{"compound": "K₂Zn(SO₄)₂·6H₂O", "space_group": "P2₁/c", "method": "r²SCAN", "elastic constant (C46) [GPa]": -0.2}
{"compound": "VW₅Sn", "space_group": "I4/mmm", "method": "r²SCAN", "density [g/cm³]": 15.36, "energy above competing phases [meV/atom]": 53, "cohesive energy [eV/atom]": 6.83, "states at Fermi level [per eV per atom]": 0.44}
{"compound": "MnF₂", "space_group": "Pa3̄", "system": "temperature: 300", "method": "Boltzmann equation in r2SCAN", "mean width of the phonons, as a share of their frequency, at 300 K by the Boltzmann equation in r2SCAN [%]": 5.05, "share of the lattice thermal conductivity that is tunnelling between modes at 300 K by the Boltzmann equation in r2SCAN [%]": 18.52}
{"compound": "hexagonal VSi₂", "system": "under +0.75% shear between [112̄0] and [11̄00]", "method": "r²SCAN", "lowest optical phonon at the zone centre (negative if imaginary) [cm⁻¹]": 158.5}
{"compound": "Cd6S5Se", "space_group": "Pmmm", "system": "neutral Cd interstitial, 24-atom cell", "method": "WC", "calculated gap between filled and empty levels [eV]": 0.000}
{"compound": "spinel ZnGa₂O₄", "space_group": "Fd3̄m", "system": "electrons", "method": "r2SCAN with spin–orbit coupling", "highest power factor over relaxation time (300 K) [×10¹⁰ W/(m K² s)]": 2.1, "highest power factor over relaxation time (600 K) [×10¹⁰ W/(m K² s)]": 5.9, "highest power factor over relaxation time (900 K) [×10¹⁰ W/(m K² s)]": 11}
{"compound": "Pd9Zn2Sb", "space_group": "P4/mmm", "method": "r²SCAN", "colour CIELAB (L*)": 83, "colour CIELAB (a*)": 1, "colour CIELAB (b*)": 1, "colour CIELAB (C*)": 1}
{"compound": "La₅Zn₂Te", "space_group": "I4/mcm", "method": "r²SCAN", "resistivity times mean free path along worst axis [×10⁻¹⁶ Ω m²]": 42.8, "spin polarisation of current [%]": 17}
{"compound": "Ba₃Rh₂ZrO₉", "space_group": "P6₃/mmc", "method": "r²SCAN", "net magnetic moment [μB/atom]": 0.1}
{"compound": "Tl₃Sc₃PaSe₈", "space_group": "R3̄m", "method": "r2SCAN+rVV10", "electron density of states mass [m_e]": 4.0, "effective density of conduction states at 300 K [per cm³]": 2e+20, "distance to the next conduction band of its spin [eV]": 0.00, "hole mass [m_e]": 45, "hole density of states mass [m_e]": 13, "effective density of valence states at 300 K [per cm³]": 1.1e+21}
{"compound": "Al(100) on a LaMg(100) substrate", "method": "r2SCAN+rVV10", "work of separation [J/m²]": 2.20, "shortest distance across [Å]": 3.26, "contact potential [eV]": 1.74}
{"compound": "CdI2-type SiS₂", "method": "HSE06+D3", "calculated least direct gap [eV]": 2.89, "density [g/cm³]": 2.97, "energy above competing phases [meV/atom]": 39, "experiment": "SiS2 (orthorhombic, Ibam): density = 2.04 g/cm³"}
{"compound": "MgCl₂(0001) on a MoO₃(100) substrate", "method": "r2SCAN+rVV10", "work of separation [J/m²]": 0.134, "shortest distance across [Å]": 3.09, "interface dipole [eV]": 0.0197}
{"compound": "InSbSnS(112̄0)", "space_group": "R3m", "system": "d_slab = 7.1 Å", "method": "LDA", "surface electron affinity [eV]": 4.2}
{"compound": "Zr₄TiAg", "space_group": "P4/mmm", "method": "PET-OMat-S (machine-learned potential)", "lowest optical phonon at the zone centre (negative if imaginary) [cm⁻¹]": 68.84}
{"compound": "Ti₄ON₃", "space_group": "Pm3̄m", "method": "r²SCAN", "states at the Fermi level per eV per atom of its element (Ti 3d)": 0.81, "states at the Fermi level per eV per atom of its element (O 2p)": 0.095, "states at the Fermi level per eV per atom of its element (N 2p)": 0.11}
{"compound": "NaGaAs", "space_group": "C2/m", "method": "BLYP+D3(BJ)", "lowest optical phonon at the zone centre (negative if imaginary) [cm⁻¹]": 77.43}
{"compound": "YMn₂Ga₂C", "space_group": "P4/mmm", "method": "r²SCAN", "volume [Å³/atom]": 15}
{"compound": "NdGeBO5", "space_group": "P21/c", "method": "HSE06", "remark": "4f levels left out", "calculated least direct gap [eV]": 6.26}
{"compound": "Li₄AlOsO₆", "space_group": "C2", "method": "r²SCAN", "net magnetic moment [μB/atom]": 0.0}
{"compound": "RbFeCl3·2H2O", "space_group": "Pcca", "method": "r2SCAN+U", "mean spins with what they induce (Fe) [μB]": 4}
{"compound": "FeNi₄(110)", "space_group": "I4/m", "system": "terminated by Ni over Ni and Fe", "method": "r²SCAN", "outer atoms move out from slab middle (Ni) [Å]": -0.13}
{"compound": "FeAl₃", "space_group": "P4₂/mnm", "method": "r²SCAN", "energy above hull [meV/atom]": 19, "cohesive energy [eV/atom]": 4.07, "density [g/cm³]": 3.73, "experiment": "FeAl3 (monoclinic, C2/m): density = 3.95 g/cm³"}
{"compound": "PdH contact on SiGe(001)", "method": "r²SCAN", "interface energy [J/m²]": -0.86}
{"compound": "Er6IrI10", "space_group": "P-1", "method": "HSE06", "remark": "4f levels left out", "calculated least direct gap [eV]": 0.54}
{"compound": "ZrCuAs₂", "space_group": "P4/nmm", "method": "r²SCAN", "plasma frequency [eV]": 4.38, "rms Fermi velocity [×10⁵ m/s]": 5.43, "resistivity times mean free path [×10⁻¹⁶ Ω m²]": 15.9, "lowest plasma frequency [eV]": 2.47, "highest plasma frequency [eV]": 5.08, "resistivity times mean free path along best axis [×10⁻¹⁶ Ω m²]": 12.2}
{"compound": "ZrPtZnIn", "space_group": "F-43m", "method": "PBEsol", "elastic Debye temperature [K]": 237.3}
{"compound": "Sr₄ZnCd", "space_group": "Cmmm", "method": "HSE06", "bulk modulus [GPa]": 17}
{"compound": "Hg₂Zn₈S₂Te₃Se₅", "space_group": "C2", "method": "Stillinger-Weber (force field)", "volume [Å³/atom]": 25}
{"compound": "In4SnSe8", "space_group": "R3m", "method": "r2SCAN+rVV10", "bulk over shear modulus": 2.96, "longitudinal sound speed [km/s]": 3.47, "transverse sound speed [km/s]": 1.68, "mean sound speed [km/s]": 1.88, "Debye temperature [K]": 187, "minimum lattice thermal conductivity [W/(m K)]": 0.42}
{"compound": "Pd₆Ag₅Au", "space_group": "Cmmm", "method": "r²SCAN", "absorption of a small sphere in water (400 to 700 nm) [μm²/μm³]": 22, "absorption of a small sphere in water (700 to 1350 nm) [μm²/μm³]": 5.9}
{"compound": "Zn3MnVN4", "space_group": "Cm", "method": "r²SCAN", "net magnetic moment [μB/atom]": 0.0}